Within r2SCAN+U, NiHf(BO3)2 (No. 148) is found to have a conventional cell volume (hexagonal axes, Z = 3) of 290.1 Å³ and a volume per atom of 9.670 Å³.